Computed values

| Formula | Space group | Theory | Result |
|---|---|---|---|
| silver orthosilicate | P4<sub>2</sub>/n | SevenNet-l3i5 (machine-learned potential) | unit cell volume (18 atoms) 274.9 Å³ |
| Ca-La-Pd compound CaLa<sub>2</sub>Pd<sub>9</sub> | P4/mmm | DFT (r2SCAN) | unit cell volume (12 atoms) 217.0 Å³; volume per atom 18.08 Å³ |
| MnZn5 | Cmmm | DFT (r2SCAN) | cell volume V 167.4 Å³; number of formula units Z 2; volume per atom 13.95 Å³ |
| yttrium magnesium silicide YMg<sub>2</sub>Si | Cmcm | DFT (PBE) | cell volume (Z = 4) 355.8 Å³; volume per atom 22.24 Å³ |
| Hf-Mo-Mn compound HfMo<sub>2</sub>Mn | Cm | DFT (r2SCAN) | volume of the conventional unit cell (40 atoms) 659.6 Å³ |
| indium gallium antimonide In<sub>5</sub>Ga<sub>2</sub>Sb<sub>7</sub> | I-4m2 | DFT (r2SCAN) | cell volume (28 atoms) 933.9 Å³ |
| Zr2TiNbN4 | P-6m2 | PET-MAD-S 1.6 (machine-learned potential) | unit cell volume (8 atoms) 88.50 Å³ |
| nickel hafnium sulfide NiHf<sub>2</sub>S<sub>6</sub> | P-3m1 | r²SCAN+rVV10 | unit cell volume 182.4 Å³; number of atoms in the cell 9 |
| tellurium(IV) oxide | Fdd2 | DFT (r2SCAN) | unit-cell volume (24 atoms) 383.3 Å³; volume per atom 15.97 Å³ |
| SrAgGa3 | I4mm | MACE-MPA-0 (machine-learned potential) | unit-cell volume 221.2 Å³; number of atoms in the cell 10 |
| C<sub>20</sub>H<sub>24</sub>N<sub>6</sub>NiO<sub>4</sub> | P-1 | r²SCAN+rVV10 | unit cell volume 488.4 Å³; number of formula units Z 1 |
| Ta2PbB2 | Pmmn | DFT (r2SCAN) | unit cell volume 155.1 Å³; number of formula units Z 2 |
| thallium calcium thorium telluride Tl<sub>2</sub>CaThTe<sub>4</sub> | I-42m | r²SCAN+rVV10 | conventional cell volume 538.4 Å³; number of atoms in the cell 16; volume per atom 33.65 Å³ |
| CaF2 | Pnma | PET-OMat-S (machine-learned potential) | conventional cell volume (Z = 4) 155.4 Å³ |
| Sn3Si5 | P3m1 | DFT (PBE) | unit cell volume 204.8 Å³; number of formula units Z 1 |
| Nb3W | Pm-3n | vdW-DF3-opt2 | volume of the conventional unit cell 140.2 Å³; number of atoms in the cell 8 |